Simulation summary

When TmAgSe$_2$ (P2$_1$2$_1$2$_1$) (for T = 300 K) is calculated with r2SCAN meta-GGA, the median free path (heat carriers) is 27 nm, the median speed (heat carriers) is 1.6 km/s and the median lifetime (heat carriers) is 17 ps.

When Al2SiS (I-42d) (at 600 K) is calculated with r2SCAN meta-GGA, the median free path (heat carriers) is 46 nm, the median speed (heat carriers) is 3.7 km/s and the median lifetime (heat carriers) is 11 ps.

We ran r2SCAN meta-GGA on La$_2$Cu$_2$O$_5$ (C2/m) (for T = 300 K) and found that its median free path (heat carriers) is 30 nm, its median speed (heat carriers) is 2.8 km/s and its median lifetime (heat carriers) is 9.4 ps.

When CuPdP$_2$O$_7$ (C2/c) (for T = 300 K) is calculated with r2SCAN meta-GGA, the median free path (heat carriers) is 41 nm, the median speed (heat carriers) is 2.9 km/s and the median lifetime (heat carriers) is 13 ps.